DFT results

[r²SCAN+rVV10] C17H18N2O3 (P-1): hole mass along an axis tilted 18° from [10−1] = 5.1 mₑ, effective mass of holes at 13° to the a-axis = 13 mₑ, effective hole mass at 18 degrees from the direction perpendicular to the a–c plane = 44 mₑ
[r²SCAN+U] Ho2NiB4O10 (P21/c): hole mass along an axis tilted 2° from [101] = 3.9 mₑ, hole effective mass along the b axis = 6.1 mₑ, effective mass of holes at 23° to the a-axis = 10 mₑ